r2SCAN+U and HSE06 predicts that LiNbO3-type manganese(II) titanate has a max. polar LO freq. of 788 cm-1.